Simulation summary

CdI2-type VCl2 was studied in vdW-DF-cx (remark: in its own antiferromagnetic order), where its magnetic moment equals 0.00 μB per formula unit.

V2CrS6 (space group C2/m, #12) was studied in rVV10 (remark: another spin order may be lower), where its magnetic moment equals 1.86 μB per formula unit.